Simulation summary

## cubic Ti2MnRh (#225), (1 1 1)-oriented surface, spin-restricted
DFT-r2SCAN results
surface energy σ: 3.1 J/m²

## triclinic Ba3Nb2O2(PO4)4 (#2), (0 0 1)-oriented surface, O termination above BaO
DFT-r2SCAN results
surface energy σ: 0.4 J/m²

## rhombohedral Li3Mo2N4 (#166), (0001)-oriented surface
DFT-r2SCAN results
surface energy σ: 0.2 J/m²

## rhombohedral MoB3 (molybdenum triboride) (#166), (0001)-oriented surface, a half layer of Mo termination above 3 B
DFT-r2SCAN results
surface energy σ: 3.4 J/m²

## rhombohedral HfSe2 (hafnium diselenide) (#166), (0001)-oriented surface, Se termination above Hf
r2SCAN+rVV10 results
surface energy σ: 0.1 J/m²

## monoclinic Hf2Mo3Ge4 (#14), (0 1 0)-oriented surface, slab thickness = 10.2 Å
HISS results
remark: doubtful: it includes the strain energy of another functional's geometry
surface energy σ: 1.9 J/m²

## Ca4Rh2Zn3 (C2/m), (100) surface, 14.5 Å film
PET-OMat-S (machine-learned potential) results
surface energy σ: 0.4 J/m²

## monoclinic GdRuO4 (#7), (1 1 -1)-oriented surface
DFT-r2SCAN results
remark: may be polar
surface energy σ: 0.9 J/m²